Computed values

Q: What does r2SCAN+rVV10 give for the (011) surface of orthorhombic AgBaLaS3 (#63) (top layer Ag, then S)?
A: The height of occupied surface states above the valence-band maximum (VBM) is 0.45 eV and the azimuthally averaged tensile surface stress is 1.0 N/m.